Calculated properties

melt-quenched amorphous silicon aluminum oxynitride (Si₀.₉₅Al₀.₀₅O₁.₀₅N₀.₆₁₇); HSE06 (remark: a learned potential made the glass); calculated bandgap energy with band tails included 4.747 eV
melt-quenched amorphous Si₀.₄₆Y₀.₃₇Al₀.₁₁La₀.₀₆O₁.₇₃; HSE06 (remark: a learned potential made the glass); calculated bandgap energy with band tails included 5.673 eV